Computed values

HSE06 gives Y$_2$CaO$_4$ (space group Fd$\bar{3}$m) a theoretical band gap of 5.80 eV. r²SCAN gives Nb$_2$ZrSb (space group Cmcm) a reflectance (λ = 450 nm) of 51 %, a reflectance (λ = 550 nm) of 50 %, a reflectance (λ = 633 nm) of 53 % and a reflectance (λ = 650 nm) of 54 %. r2SCAN with HSE06 band edges predicts that a hydrogen interstitial ($\mathrm{H_{i}}$) in fergusonite NbLaO$_4$ (in the growth limit that most favours this defect) has a formation energy (charge +1, Fermi level at VBM) of -2.21 eV, a formation energy (charge 0, Fermi level at VBM) of 2.07 eV and a formation energy (charge -1, Fermi level at VBM) of 5.65 eV. r²SCAN gives ZnMg$_2$Ca$_2$ (space group Cmc2$_1$) a volume of 26.9 Å3/atom. r2SCAN shifted to the HSE06 gap predicts that AuAc$_2$P$_2$O (space group C2/m) has a refractive index extrapolated to infinite wavelength of 3.42, a high-frequency dielectric constant of 11.7, a refractive index n (λ = 589 nm) of 3.68, a zero-frequency electronic birefringence Δn(0) of 0.772, a birefringence value (Δn) at λ = 589 nm of 0.973 and a direct absorption edge (α = 1 μm⁻¹) of 0.92 eV. r²SCAN predicts that YBa$_2$O$_3$F (space group P4/nmm) has a number of electrons in occupied 5p states per Ba atom of 5.9, a band center ε_5p − E$_{VBM}$ of occupied Ba states of -10.95 eV, a number of electrons in occupied 4d states per Y atom of 1.4, a band center ε_4d − E$_{VBM}$ of occupied Y states of -1.70 eV, a number of electrons in occupied 2p states per O atom of 5.2 and a band center ε_2p − E$_{VBM}$ of occupied O states of -0.96 eV. HSE06 gives the gallium–vacancy pair moving on the zinc sublattice in ZnTe (singly negative) (remark: this method missed its lab check) a barrier to long-range migration in 3D of 1.69 eV. r²SCAN predicts that Co$_6$ScGe$_4$ (space group P$\bar{6}$m2) has a shear modulus μ of 75.7 GPa, a Young modulus of 196 GPa, a transverse contraction ratio of 0.29, a mass per unit volume of 8.06 g cm⁻³, a bulk modulus B of 155 GPa and a universal anisotropic index of 0.14. r²SCAN gives α-Y$_2$Si$_2$O$_7$ an average Y Bader charge of 2.32 e, an average Si Bader charge of 3.31 e and an average O Bader charge of -1.61 e. r2SCAN+rVV10 predicts that TiRuAl4 (space group Amm2) has a density of electronic states g(E) within roughly 0.2 eV on either side of the Fermi level of 0.420 states/eV per atom, an unscreened plasma energy averaged over polarisation directions of 4.107 eV and a product of resistivity and electron mean free path, averaged over directions of 14.73 10⁻¹⁶ Ω m². r2SCAN+U predicts that PuInCdBr$_6$ (space group P$\bar{3}$1c) has a number of electrons in occupied 4d states per Cd atom of 10, a band center ε_4d − E$_{VBM}$ of occupied Cd states of -8.04 eV, a number of electrons in occupied 5s states per In atom of 1.9, a band center ε_5s − E$_{VBM}$ of occupied In states of -2.19 eV, a number of electrons in occupied 5p states per In atom of 0.7 and a number of electrons in occupied 6d states per Pu atom of 1.8. PET-OMat-S (machine-learned potential) gives Zn$_3$Zr$_4$Ti (space group P4/mmm) a lowest optical phonon frequency at Γ (imaginary shown as negative) of 65.28 1/cm. r²SCAN predicts that ScSrAsO (space group Pmc2$_1$) has a spontaneous polarisation of 32.1 μC cm⁻², a ferroelectric switching barrier (upper bound) of 22.8 meV/atom, a polar well depth ΔE per atom (upper bound) of -7.7 meV/atom, an intrinsic coercive field E$_c$ (upper bound) of 15.3 MV/cm and an energy difference ΔE (non-polar reference minus polar structure) of -7.7 meV/atom. r2SCAN+rVV10 shifted to the HSE06 gap gives PaOSBr (space group R3m) a direct absorption edge (α = 1 μm⁻¹) of 2.81 eV, a theoretical absorption threshold measured from the band-gap energy of 0.21 eV, a direct absorption edge (α = 10 μm⁻¹) of 2.86 eV, a coefficient of direct absorption for 589 nm light of 0.00 per μm and an ideal solar conversion efficiency of a 0.5 micron thick PV cell without phonon-assisted absorption of 6.3 %. r2SCAN+rVV10 gives P-4m2 AlInP2(100) [zincblende (110)] on I-42d CuInSe2(110) a separation work of 1.61 J/m², a minimum atom–atom distance between film and substrate of 2.24 Å and an interface dipole (ID) of 0.0733 eV. r2SCAN + spin-orbit coupling gives negative charge carriers (e⁻) in Zn$_7$Mo (space group Fm$\bar{3}$m) (remark: The undoped crystal's own electrons and holes change the coefficient by 10 μV/K or more up to 10²¹ per cm³ at 300 K, up to 10²¹ at 600 K and up to 10²¹ at 900 K, and the second set's often at heavier doping and lower temperature too. Those values, of which some even have their sign reversed, hang on the overlap, and on giving electrons and holes the same relaxation time. HSE06 gives these bands no gap) a S (300 K, doping 1e+18 cm⁻³) of 2 μV K⁻¹, a S (300 K, doping 1e+19 cm⁻³) of 2 μV K⁻¹, a S (300 K, doping 1e+20 cm⁻³) of 2 μV K⁻¹ and a S (300 K, doping 1e+21 cm⁻³) of 2 μV K⁻¹. r²SCAN predicts that NiV (space group Pm$\bar{3}$m) (remark: doubtful; without LO-TO splitting) has a highest Γ-point phonon frequency of 242 1/cm. LDA gives InSb$_3$N$_2$As$_2$ (space group P3m1) (remark: doubtful: it relaxed to a cell whose proportions differ from the given one's by over 8%) a formation energy from the elements of 0.37 eV atom⁻¹. r²SCAN predicts that the Cs$_3$HSe$_2$O$_8$(100) surface (space group P2$_1$/m) (terminated by 2 Cs, with 2 O beneath, from the bulk band edges) has an E$_{vac}$ − E$_{CBM}$ of 1.35 eV. r²SCAN predicts that Zn$_2$CaSrSi$_2$ (space group P$\bar{3}$m1) has a small-sphere absorption in water over the 400–700 nm range of 17 μm²/μm³ and a small-sphere absorption in water over the 700–1350 nm range of 2.7 μm²/μm³. SCAN predicts that SrBi2Nb2O9 (space group Cmc21) has a formation energy from the elements of -2.45 eV atom⁻¹. r²SCAN gives Mn$_2$Zr$_3$Mg (space group P4/mmm) a V$_{zz}$ at the Mg nucleus of -1.53 ×10²¹ V/m², a η of the EFG at Mg of 0.00, a magnitude of the Mg quadrupole coupling constant of 7.37 MHz, a max. NQR freq. (Mg) of 2.21 MHz, a V$_{zz}$ at the Mn nucleus of -2.12 ×10²¹ V/m² and a η of the EFG at Mn of 0.00. r2SCAN + spin-orbit coupling predicts that PaPb$_2$AgS$_5$ (space group Cmc2$_1$) has a valence-band spin splitting Δ$_v$ of 3 meV, a conduction-electron spin splitting of 24 meV and a conduction-band spin-splitting constant α of 0.19 eV Å. r2SCAN+rVV10 predicts that Ag$_3$Sc$_2$Sb$_3$ (space group Amm2) has a volume of 22.6 Å3/atom.